Calculated properties

Task: estimate the r2SCAN result for NaZnP [P4/nmm].
Answer: hull distance 21 meV/atom, cohesive energy 2.51 eV/atom and crystallographic density D_x 3.55 g/cm3

Task: estimate the r²SCAN+rVV10 result for RbVS3 [Cmc2_1, no. 36].
Answer: hull distance 37 meV/atom, cohesive energy 4.14 eV/atom and crystallographic density D_x 3.11 g/cm3

Q: What does r2SCAN give for K3Sr2SbO6 [C2/m, no. 12]?
A: The hull distance is 0.0 meV/atom, the cohesive energy is 4.32 eV/atom, the crystallographic density D_x is 4.25 g/cm3 and the formation energy with SOC is -2.170 eV/atom.

Q: What does r²SCAN+rVV10 give for C14H32Br6P2Se [P-1, no. 2]?
A: The hull distance is 25 meV/atom, the cohesive energy is 3.89 eV/atom and the crystallographic density D_x is 2.24 g/cm3.

Q: What does r2SCAN give for PdSe [P4_2/mbc, no. 135]?
A: The hull distance is 0.0 meV/atom, the cohesive energy is 3.70 eV/atom and the crystallographic density D_x is 7.66 g/cm3.
Experimentally, PdSe (P42/m) has a density of 7.8 g/cm³.

Task: estimate the r²SCAN+U result for Ti2VO2(PO4)2 [P21/c].
Answer: hull distance 0.0 meV/atom and crystallographic density D_x 3.49 g/cm3

Q: What does r2SCAN give for Rb2CaThO4 [P2/m]?
A: The hull distance is 22 meV/atom, the cohesive energy is 5.45 eV/atom, the crystallographic density D_x is 5.71 g/cm3 and the formation energy with SOC is -2.844 eV/atom.

Q: What does r²SCAN+U give for Li2NiZrO4 [I-4m2, no. 119]?
A: The hull distance is 16 meV/atom and the crystallographic density D_x is 4.91 g/cm3.